DFT results

TiS on Si(001)
functional: r²SCAN
interface energy per unit area: 1.25 J/m²

LaSi on top of Si(110), with Pd segregation
functional: r²SCAN
interface energy per unit area: 0.04 J/m²

Ti2N on top of AlN(0001)
functional: r²SCAN
interface energy per unit area: 1.00 J/m²

PtGe on AlN(0001)
functional: r²SCAN
interface energy per unit area: 1.69 J/m²

TiB on top of InGaP2(001)
functional: r²SCAN
interface energy per unit area: 0.72 J/m²

YB12 on top of diamond(111)
functional: r²SCAN
interface energy per unit area: 2.66 J/m²

Hf2Ga3 on 6H-SiC(0001)
functional: r²SCAN
interface energy per unit area: 1.59 J/m²

ScRu on GaAs(001)
functional: r²SCAN
interface energy per unit area: -0.32 J/m²